With r2SCAN+rVV10, we obtain for Fe4O6·3H2O (No. 1) a crystal density of 3.89 g/cc, an energy relative to competing phases of 76 meV atom⁻¹ and an E_coh of 4.47 eV atom⁻¹. Calculations on MnO5V2 (No. 2) with PBE+U yield a crystal density of 4.50 g/cc. Calculations on Hg3MoO6 (No. 5) with r2SCAN+rVV10 yield a crystal density of 8.67 g/cc and an E_coh of 3.61 eV atom⁻¹. With r2SCAN+rVV10, we obtain for HgK4P2 (No. 166) a crystal density of 2.84 g/cc, an energy relative to competing phases of -53 meV atom⁻¹ and an E_coh of 2.13 eV atom⁻¹. With DFT-r2SCAN, we obtain for Cl4CuNa2Rb (No. 63) a crystal density of 2.88 g/cc, an energy relative to competing phases of 18 meV atom⁻¹ and an E_coh of 3.24 eV atom⁻¹. Calculations on TbTl9 (No. 123) with DFT-r2SCAN yield a crystal density of 11.36 g/cc, an energy relative to competing phases of 65 meV atom⁻¹ and a DOS at EF of 0.48 per eV per atom. Calculations on BaCsS6Ta2 (No. 164) with DFT-r2SCAN yield a crystal density of 5.37 g/cc, an E_coh of 5.21 eV atom⁻¹ and a DOS at EF of 0.017 per eV per atom. With DFT (LDA), we obtain for InLa3 (No. 194) a crystal density of 7.44 g/cc and a DOS at EF of 1.44 per eV per atom. Calculations on Ba2O6TaTi (No. 225) with DFT-r2SCAN yield a crystal density of 7.48 g/cc, an E_coh of 6.70 eV atom⁻¹ and a DOS at EF of 0.25 per eV per atom. With DFT-PBE, we obtain for NaZn2Ge2 (I4/mmm) a crystal density of 5.04 g/cc, an energy relative to competing phases of -13 meV atom⁻¹, an E_coh of 2.25 eV atom⁻¹ and a DOS at EF of 0.22 per eV per atom. Calculations on C14 Laves phase Cu3Mg2Si with DFT-r2SCAN yield a crystal density of 5.30 g/cc, an energy relative to competing phases of -74 meV atom⁻¹, an E_coh of 3.54 eV atom⁻¹ and a DOS at EF of 0.20 per eV per atom. Calculations on MnO6Pd3 (No. 65) with r2SCAN+U yield a crystal density of 6.99 g/cc and an energy relative to competing phases of 13 meV atom⁻¹. With DFT-PBE, we obtain for Bi2ScU (No. 166) a crystal density of 9.77 g/cc, an energy relative to competing phases of 67 meV atom⁻¹, an E_coh of 4.14 eV atom⁻¹ and a DOS at EF of 0.73 per eV per atom. Calculations on CrFeO4Zn spinel (No. 74) with DFT-r2SCAN yield a crystal density of 5.38 g/cc, an energy relative to competing phases of 14 meV atom⁻¹ and an E_coh of 4.96 eV atom⁻¹. Calculations on AgO2Pd (No. 10) with r2SCAN+rVV10 yield a crystal density of 7.86 g/cc and an E_coh of 3.79 eV atom⁻¹. Calculations on BaFLiS (No. 129) with DFT-r2SCAN yield a crystal density of 4.07 g/cc, an energy relative to competing phases of 36 meV atom⁻¹ and an E_coh of 4.63 eV atom⁻¹. Calculations on F10Na3Pb2Tl3 (No. 12) with DFT-r2SCAN yield a crystal density of 7.21 g/cc, an energy relative to competing phases of 44 meV atom⁻¹ and an E_coh of 3.75 eV atom⁻¹. With DFT-r2SCAN, we obtain for YNiIr3Zn (P-6m2) a crystal density of 13.52 g/cc, an energy relative to competing phases of 93 meV atom⁻¹, an E_coh of 5.71 eV atom⁻¹ and a DOS at EF of 0.73 per eV per atom. Calculations on Heusler Co2MnTi (No. 225) with DFT-r2SCAN yield a crystal density of 7.33 g/cc, an energy relative to competing phases of -27 meV atom⁻¹, an E_coh of 4.72 eV atom⁻¹ and a DOS at EF of 0.36 per eV per atom. With DFT-r2SCAN, we obtain for NiTi2 (No. 139) a crystal density of 5.92 g/cc, an energy relative to competing phases of -14 meV atom⁻¹, an E_coh of 4.95 eV atom⁻¹ and a DOS at EF of 0.67 per eV per atom. With DFT-PBEsol, we obtain for K2O7S2 (No. 1) a crystal density of 2.31 g/cc. In experiments on K2O7S2 (C2/c), the density is 2.512 g/cm³ (298 K). Calculations on As2Ba2Cs3I (No. 129) with DFT-PBE yield a crystal density of 3.87 g/cc and an E_coh of 2.58 eV atom⁻¹. With DFT-PBEsol, we obtain for Ba2BiSb2 (Immm) a crystal density of 6.81 g/cc and a DOS at EF of 0.45 per eV per atom. Calculations on Ca2Fe2O5 (Pbam) with r2SCAN+U yield a crystal density of 4.21 g/cc and an energy relative to competing phases of 39 meV atom⁻¹. Measurements on Ca2Fe2O5 (Pnma) find a density of 4.01 g/cm³.